DFT results

Compound; Symmetry; Method; Result
Pd4Mg8Sr; I4/mmm; r2SCAN; ΔE_f -0.5 eV atom⁻¹
AlFe6Si; P4/mmm; r2SCAN; "d_NN(Fe–Fe) 2.46 Å; first-neighbor distance r(Fe–Si) 2.46 Å; first-neighbor distance r(Fe–Al) 2.51 Å"